P-421m BaSe3(001) on Pm-3m LaAlO3(100); r2SCAN+rVV10 with HSE06 band edges; valence-band offset (BaSe3 minus LaAlO3) 1.59 eV; conduction-band offset (BaSe3 minus LaAlO3) -1.42 eV
orthorhombic Zr2CuO5 (space group No. 19); r2SCAN meta-GGA; largest atom-resolved magnetic moment 0.67 Bohr magnetons; saturation magnetic polarisation J_s 0.00 T; magnetic energy difference ΔE = E_other − E_FM (lowest-energy other order) -4 meV per magnetic atom
triclinic C3H14AgClN6OS3 (space group No. 2); r2SCAN+rVV10; ΔE_hull 40 meV atom⁻¹; atomization energy per atom 3.88 eV/atom; volumetric mass density 2.06 g cm⁻³
orthorhombic InAgCa4N2 (space group No. 38); r2SCAN meta-GGA; intraband plasma frequency 2.27 eV; square root of the mean-square Fermi velocity 4.20 ×10⁵ m/s; resistivity–mean free path product (ρλ) 48.1 ×10⁻¹⁶ Ω m²; minimum plasma frequency 0.74 eV; maximum Drude plasma frequency 3.16 eV; electrical resistivity times electron mean free path (ρ·λ) for transport along the best axis 28.7 ×10⁻¹⁶ Ω m²
monoclinic Mn3O5F (space group No. 12); r2SCAN+U; on-site magnetic moment m_F 0.04 Bohr magnetons
tetragonal SnMgY2C (space group No. 123); r2SCAN meta-GGA; principal EFG component V_zz at the Y site -22.0 ×10²¹ V/m²; EFG asymmetry (Y) 0.06; principal EFG component V_zz at the Mg site -4.69 ×10²¹ V/m²; EFG asymmetry (Mg) 0.00; magnitude of C_Q(Mg) 22.6 MHz; max. NQR freq. (Mg) 6.78 MHz
tetragonal AlFeMn (space group No. 129); r2SCAN meta-GGA; intraband plasma frequency 3.76 eV; square root of the mean-square Fermi velocity 3.93 ×10⁵ m/s; resistivity–mean free path product (ρλ) 16.4 ×10⁻¹⁶ Ω m²; minimum plasma frequency 2.48 eV; maximum Drude plasma frequency 4.26 eV; electrical resistivity times electron mean free path (ρ·λ) for transport along the best axis 13.8 ×10⁻¹⁶ Ω m²
orthorhombic Zn2Pt2Ti3 (space group No. 65); r2SCAN meta-GGA; second-order elastic constant C11 295 GPa; second-order elastic constant C12 104 GPa; second-order elastic constant C13 112 GPa; second-order elastic constant C22 321 GPa; second-order elastic constant C23 56.1 GPa; second-order elastic constant C33 320 GPa
orthorhombic In2Ru (space group No. 70); r2SCAN meta-GGA; cell volume per atom 18.3 Å³/atom
tetragonal ZnYAsO (space group No. 129), hole transport; r2SCAN + spin-orbit coupling; S at carrier concentration 1e+18 cm⁻³ and T = 300 K 537 μV K⁻¹; S at carrier concentration 1e+19 cm⁻³ and T = 300 K 349 μV K⁻¹; S at carrier concentration 1e+20 cm⁻³ and T = 300 K 192 μV K⁻¹; S at carrier concentration 1e+21 cm⁻³ and T = 300 K 60 μV K⁻¹
Ba2Sc2Ag2S4TeSe (space group Amm2); GW (G0W0 from HSE06); theoretical energy gap 1.91 eV
orthorhombic Al2InPd3Y3 (space group No. 38); r2SCAN meta-GGA; intraband plasma frequency 4.24 eV; square root of the mean-square Fermi velocity 4.68 ×10⁵ m/s; resistivity–mean free path product (ρλ) 13.9 ×10⁻¹⁶ Ω m²; minimum plasma frequency 3.47 eV; maximum Drude plasma frequency 5.34 eV; electrical resistivity times electron mean free path (ρ·λ) for transport along the best axis 9.09 ×10⁻¹⁶ Ω m²
tetragonal SnTl4Se3 (space group No. 140); r2SCAN+rVV10; shear modulus μ 18 GPa; Young's modulus 48 GPa
orthorhombic Ti2HfC3 (space group No. 71); r2SCAN meta-GGA; Hf 5d electron count per atom (filled states) 2.9; Ti 3d electron count per atom (filled states) 2.7; C 2p electron count per atom (filled states) 3.3; barycentre of the filled part of the C 2p band referenced to the Fermi energy -2.96 eV
monoclinic Ti3PbO7 (space group No. 11), +1.5% axial strain in the [010] direction; PET-OMat-S (machine-learned potential); strain energy 1.707 meV atom⁻¹; σ (uniaxial, tension positive) 2.921 GPa
hexagonal InHf4PC2 (space group No. 187); PET-MAD-S 1.6 (machine-learned potential); cell volume per atom 16.3 Å³/atom
tetragonal AlZn2Sc3 (space group No. 123); r2SCAN meta-GGA; bare intraband plasma frequency ħω_p 3.64 eV; smallest eigenvalue of the unscreened plasma frequency tensor 3.38 eV; lowest plasmon energy ħω_pl 13.73 eV; −ε′/ε″ (633 nm) 0.06; solar absorptance at zero transmittance 47 %; VLT (10 nm film) 24 %
La3PtAu2 (space group Immm); r2SCAN meta-GGA; Au 5d electron count per atom (filled states) 9.5; barycentre of the filled part of the Au 5d band referenced to the Fermi energy -5.30 eV
orthorhombic AtCl3 (space group No. 36), +3.6% shear, axes [100] and [001]; r2SCAN+D3(BJ); strain energy 0.535 meV atom⁻¹; shear component of the stress tensor 0.152 GPa
hexagonal Bi2VZr6 (space group No. 189); r2SCAN + spin-orbit coupling; orbital contribution to the V magnetic moment with spins oriented along the c axis -0.023 Bohr magnetons; V orbital moment for magnetization along [210] -0.033 Bohr magnetons
Lu2FeAl3 (space group R-3m), (02-21) surface; r2SCAN meta-GGA; surface formation energy 1.54 J/m²
orthorhombic SnLa2Se5 (space group No. 55); r2SCAN+rVV10; enthalpy of formation -1.67 eV/atom
rhombohedral Al4CdAs4Se (space group No. 160), Sm-on-Cd substitution (SmCd), under the most favorable growth conditions for the defect; r2SCAN with HSE06 band edges (remark: further charges may be stable); formation energy in the +1 charge state with the Fermi level at the valence band maximum 0.55 eV; formation energy in the 0 charge state with the Fermi level at the valence band maximum 2.65 eV; formation energy in the -1 charge state with the Fermi level at the valence band maximum 4.65 eV
CdS (000-1) contacted by W; r2SCAN with HSE06 band edges (remark: this method failed a lab check: a barrier's change between two contacts on one III–V crystal; this method failed a lab check: a barrier's change between two nitrides or other such compounds on Si or Ge); n-type SBH 0.57 eV; p-type SBH 1.59 eV
orthorhombic CoHf (space group No. 63); r2SCAN meta-GGA; worst-axis ρ_0λ 146 ×10⁻¹⁶ Ω m²
ZnSnAs2 (100) deposited on AlInP2 (001) [zincblende (100)], fit 4; r2SCAN+rVV10 with dielectric-dependent hybrid r2SCAN band edges (remark: not checked against measurements); valence-band offset (ZnSnAs2 minus AlInP2) 0.88 eV; conduction-band offset (ZnSnAs2 minus AlInP2) -0.86 eV
rhombohedral Fe8CrSc3 (space group No. 160); r2SCAN meta-GGA; intraband plasma frequency 3.15 eV; square root of the mean-square Fermi velocity 2.54 ×10⁵ m/s; resistivity–mean free path product (ρλ) 18.6 ×10⁻¹⁶ Ω m²; minimum plasma frequency 3.05 eV; maximum Drude plasma frequency 3.19 eV; electrical resistivity times electron mean free path (ρ·λ) for transport along the best axis 17.0 ×10⁻¹⁶ Ω m²
PtIn2 (space group Fm-3m), +4.5% shear strain between [110] and [001]; DFT (PBEsol); theoretical energy gap 0.00 eV
orthorhombic LaTeBr (space group No. 62); r2SCAN+rVV10; hole effective mass along the c axis 0.36 m_0; hole eff. mass (b direction) 1.0 m_0; hole effective mass along [100] 1.9 m_0
tetragonal Fe5Ti2SiB2 (space group No. 127); r2SCAN meta-GGA; Ti 3d contribution to N(E_F) in states per eV per Ti atom 0.18; Fe 3d contribution to N(E_F) in states per eV per Fe atom 0.49; Si 3p contribution to N(E_F) in states per eV per Si atom 0.040; B 2p contribution to N(E_F) in states per eV per B atom 0.050
monoclinic CoZnRbCs5O5 (space group No. 8); r2SCAN+U+rVV10 shifted to the HSE06 gap; refractive index at 589 nm in a direction 35° from the a axis 1.90; refractive index at 589 nm for light polarized along b 1.94; n (λ = 589 nm, E at 43° to c) 1.97
AsSe2 (space group C2/m); r2SCAN+rVV10; ΔE_hull 41 meV atom⁻¹; atomization energy per atom 2.89 eV/atom; volumetric mass density 5.04 g cm⁻³